Simulation summary

formula & space group & theory & result \\
\hline
tetragonal ZrHfN2 & P4/mmm, No. 123 & LDA & unit-cell volume 45.69 Å³; number of formula units Z 1; volume per atom 11.42 Å³ \\
low-temperature monoclinic BaBiO3 & P21/c & r2SCAN & unit cell volume 331.4 Å³; number of atoms in the cell 20; volume per atom 16.57 Å³ \\
triclinic Cu3(PO4)2 (copper phosphate) & P-1, No. 2 & r2SCAN+rVV10 & volume of the unit cell 139.2 Å³; number of atoms in the cell 13 \\
Hf4NbC2N3 & I4mm & r2SCAN & cell volume (20 atoms) 234.6 Å³ \\
tetragonal Al4CN2O & I-42m, No. 121 & PBEsol & unit cell volume 173.6 Å³; number of atoms in the cell 16 \\
SiO2 & P6222 & SCAN+rVV10 & cell volume (Z = 3) 122.0 Å³; volume per atom 13.55 Å³ \\
tetragonal Ga2CO & P-4m2, No. 115 & PBEsol & unit cell volume (4 atoms) 48.36 Å³; volume per atom 12.09 Å³ \\
rhombohedral ordered Mg0.25Cd0.5Zn0.25S & R3m, No. 160 & GAM & cell volume (hexagonal axes) 584.5 Å³; number of atoms in the cell 24; volume per atom 24.36 Å³ \\
trigonal ordered Cd0.5Hg0.5S0.25Se0.75 & P3m1, No. 156 & Stillinger-Weber (force field) & unit-cell volume (8 atoms) 217.3 Å³ \\
Ta4InC2As & P-6m2 & PET-OMat-S (machine-learned potential) & conventional cell volume 121.3 Å³; number of formula units Z 1 \\
tetragonal In3GaP4 & I-42m, No. 121 & r2SCAN & unit cell volume 388.2 Å³; number of formula units Z 2 \\
cubic Zr4As3N & Pm-3m, No. 221 & r2SCAN & unit cell volume 148.1 Å³; number of formula units Z 1 \\